Computed values

compound; symmetry; system; theory; remark; result; experiment
CuAl2Si2O7F2; Pnma; -; HSE06 hybrid DFT; -; calculated minimum vertical gap between the valence and conduction bands 4.68 eV; -
trigonal InAg2TlO4; P-3m1; -; HSE06 hybrid DFT; -; "calculated minimum vertical gap between the valence and conduction bands 1.40 eV; calculated band gap with SOC 0.83 eV; crystal density 8.03 g/cm3; signed distance to the hull of all other phases (positive above) 7 meV per atom"; -
hexagonal KZnCO3F; P-6c2; -; HSE06 hybrid DFT; -; "calculated minimum vertical gap between the valence and conduction bands 6.30 eV; calculated band gap with SOC 6.30 eV"; -
triclinic Sn3Al2BiP2S12Br; P1; -; r2SCAN+rVV10; -; calculated minimum vertical gap between the valence and conduction bands 1.66 eV; -
C12H23PSe; P-1; -; HSE06 hybrid DFT; -; "calculated minimum vertical gap between the valence and conduction bands 5.14 eV; calculated band gap with SOC 5.05 eV"; -
orthorhombic CuEr2KS4; Cmcm; -; HSE06 hybrid DFT; 4f levels left out; calculated minimum vertical gap between the valence and conduction bands 2.11 eV; -
orthorhombic SnSr3Te4; Cmmm; -; HSE06 hybrid DFT; -; "calculated minimum vertical gap between the valence and conduction bands 2.36 eV; crystal density 5.07 g/cm3; signed distance to the hull of all other phases (positive above) 32 meV per atom"; -
monoclinic HgBiF5; C2/c; -; HSE06 hybrid DFT; -; "calculated minimum vertical gap between the valence and conduction bands 4.57 eV; calculated band gap with SOC 4.41 eV; calculated minimum direct band gap with spin-orbit coupling 4.41 eV"; -
tetragonal VRaSi2O7; I4/mmm; -; HSE06 hybrid DFT; -; "calculated minimum vertical gap between the valence and conduction bands 4.16 eV; calculated band gap with SOC 4.15 eV"; -
triclinic C10H8CoN8O2; P-1; -; HSE06 hybrid DFT; -; calculated minimum vertical gap between the valence and conduction bands 2.98 eV; -
orthorhombic BaBr2; -; -; r2SCAN meta-GGA; -; calculated minimum vertical gap between the valence and conduction bands 4.80 eV; -
SrSmGa3O7; Cmm2; -; HSE06 hybrid DFT; 4f levels left out; calculated minimum vertical gap between the valence and conduction bands 4.98 eV; -
hübnerite (WMnO4); -; using the r2SCAN+U-optimized structure; HSE06 hybrid DFT; -; calculated minimum vertical gap between the valence and conduction bands 3.47 eV; -
orthorhombic BeCN2; Pnma; -; HSE06 hybrid DFT; -; calculated minimum vertical gap between the valence and conduction bands 2.91 eV; -
monoclinic AlNiCu2S4; Pc; -; HSE06 hybrid DFT; -; calculated minimum vertical gap between the valence and conduction bands 0.28 eV; -
tetragonal NiNa2C6; P4/mmm; -; HSE06 hybrid DFT; -; "calculated minimum vertical gap between the valence and conduction bands 2.98 eV; crystal density 2.28 g/cm3; signed distance to the hull of all other phases (positive above) 767 meV per atom"; -
Be2B2O5; P21; -; HSE06 hybrid DFT; -; "calculated minimum vertical gap between the valence and conduction bands 10.45 eV; crystal density 3.13 g/cm3; signed distance to the hull of all other phases (positive above) 32 meV per atom"; -
monoclinic SrC2; C2/m; -; HSE06 hybrid DFT; -; calculated minimum vertical gap between the valence and conduction bands 1.19 eV; -
C5H3N3; P212121; -; HSE06 hybrid DFT; -; "calculated minimum vertical gap between the valence and conduction bands 4.73 eV; calculated band gap with SOC 4.73 eV"; -
trigonal KRb2Cs3As2; P3m1; -; r2SCAN+rVV10; -; calculated minimum vertical gap between the valence and conduction bands 0.45 eV; -
pyrite-type PtSb2; -; using the r²SCAN-relaxed structure; HSE06 hybrid DFT; -; calculated minimum vertical gap between the valence and conduction bands 0.31 eV; smallest direct gap 0.4 eV
β-Mn2V2O7; C2/m; -; r2SCAN+U; -; calculated minimum vertical gap between the valence and conduction bands 1.29 eV; Mn2V2O7 (phase not stated): smallest direct gap 1.75 eV (film, optical direct transition)
triclinic C10H12CdN4O4; P-1; -; HSE06 hybrid DFT; -; "calculated minimum vertical gap between the valence and conduction bands 4.93 eV; calculated band gap with SOC 4.93 eV"; -
monoclinic N2BrCl; C2/c; -; HSE06 hybrid DFT; -; "calculated minimum vertical gap between the valence and conduction bands 3.35 eV; calculated band gap with SOC 3.27 eV"; -